Calculated properties

Within PBEsol, CaFe₂Si₂ (I4/mmm) (remark: other calculations of this phase find no net moment) is found to have a magnetic moment of 1.36 μB/formula unit.